| formula | symmetry | theory | average net Bader charge per Y atom [e] | average net Bader charge per Ir atom [e] | average net Bader charge per Pd atom [e] |
|---|---|---|---|---|---|
| Y2IrPd | Fm-3m, no. 225 | r2SCAN meta-GGA | 1.67 | -2.07 | -1.26 |